Computed values

r2SCAN predicts that ScMgAgGa (space group F-43m) has an E_hull of 50 meV per atom, an E_coh per atom of 3.26 eV atom⁻¹, a N(E_F) of 0.33 per eV per atom, a band-structure Sommerfeld coefficient γ_band of 3.16 mJ/(mol K²) and a theoretical density of 5.55 g/cm3.

PBEsol+DMFT gives Ta2W3Ti4 (space group P-3m1) a coefficient of the T-linear term in the electronic heat capacity of 34.452 mJ/(mol K²).

r2SCAN gives Ni-alloyed AuSn (Ni site fraction 2/10 on the Au sublattice) a relative volume of formation of -1.22 %, a formation enthalpy of -0.204 eV/atom and an energy relative to competing phases of 0.0041 eV/atom.

PBEsol+DMFT gives Ca2Rh2Zn (space group C2/c) a coefficient of the T-linear term in the electronic heat capacity of 6.715 mJ/(mol K²).

r2SCAN+U gives γ-manganese oxyhydroxide (MnO(OH)) (space group P21/c) a vibrational entropy at 50 K of 1.6 J/(mol K), a vibrational entropy at 100 K of 9.6 J/(mol K), a vibrational entropy at 200 K of 31.2 J/(mol K), a vibrational entropy at 298 K of 52.0 J/(mol K), a vibrational entropy at 600 K of 100.8 J/(mol K) and a vibrational entropy at 1000 K of 143.6 J/(mol K).

r2SCAN, harmonic, at constant volume predicts that Sc2W3O12 (space group Pbcn) has a r2SCAN harmonic phonon heat capacity at 298 K of 314 J/(mol K).

r2SCAN predicts that Zr2TiNi4Sb4 (space group I-42m) has a vibrational entropy at 50 K of 25 J/(mol K), a vibrational entropy at 100 K of 101 J/(mol K), a vibrational entropy at 200 K of 243 J/(mol K), a vibrational entropy at 298 K of 342 J/(mol K), a vibrational entropy at 600 K of 527 J/(mol K) and a vibrational entropy at 1000 K of 666 J/(mol K).

r2SCAN gives Cu3GeSe4 (space group I-42m) an E_hull of 0.0 meV per atom, an E_coh per atom of 3.52 eV atom⁻¹, a N(E_F) of 0.52 per eV per atom, a band-structure Sommerfeld coefficient γ_band of 9.84 mJ/(mol K²) and a theoretical density of 5.70 g/cm3.